According to r2SCAN, Ba₂Pd(AsO₄)₂ (#12) has an isochoric heat capacity (50 K) of 65 J/(mol K), an isochoric heat capacity (100 K) of 131 J/(mol K), an isochoric heat capacity (200 K) of 207 J/(mol K), an isochoric heat capacity (298 K) of 248 J/(mol K), an isochoric heat capacity (600 K) of 298 J/(mol K) and an isochoric heat capacity (1000 K) of 313 J/(mol K).
At the r²SCAN+rVV10 level, Ag2HgSnTe2Se2 (C2) shows an isochoric heat capacity (50 K) of 106.4 J/(mol K), an isochoric heat capacity (100 K) of 160.0 J/(mol K), an isochoric heat capacity (200 K) of 188.0 J/(mol K), an isochoric heat capacity (298 K) of 194.4 J/(mol K), an isochoric heat capacity (600 K) of 198.4 J/(mol K) and an isochoric heat capacity (1000 K) of 199.2 J/(mol K).
At the PBEsol+DMFT level, Y₂NiGa (#123) shows an electronic heat capacity coefficient γ of 6.624 mJ/(mol K²).
At the r2SCAN level, amorphous Fe82Nb18 (remark: a learned potential made the glass) shows a vibrational entropy at 300 K of 3.70 k_B per atom and a zero-point energy of 34.9 meV/atom.
At the r2SCAN level, garnet-type Ca₃In₂Si₃O₁₂ shows an isochoric heat capacity (50 K) of 34 J/(mol K), an isochoric heat capacity (100 K) of 126 J/(mol K), an isochoric heat capacity (200 K) of 268 J/(mol K), an isochoric heat capacity (298 K) of 350 J/(mol K), an isochoric heat capacity (600 K) of 448 J/(mol K) and an isochoric heat capacity (1000 K) of 478 J/(mol K).
According to PBEsol+DMFT, Hf3RhCo4Ir4 (P2/m) has an electronic heat capacity coefficient γ of 62.60 mJ/(mol K²).
At the PBEsol+DMFT level, Ag₂PtPd (#123) shows an electronic heat capacity coefficient γ of 4.696 mJ/(mol K²).
According to PET-OMAD-S (machine-learned potential), Sc₃InAl₂N₆ (#164) has a lowest optical phonon at the zone centre (negative if imaginary) of 90.43 cm⁻¹, a mean linear thermal expansion coefficient at 300 K of 8.787 10⁻⁶/K, a mean Grüneisen parameter at 300 K of 1.890, a heat capacity at constant pressure at 300 K of 231.0 J/(mol K) and an entropy at 298.15 K of 205.2 J/(mol K).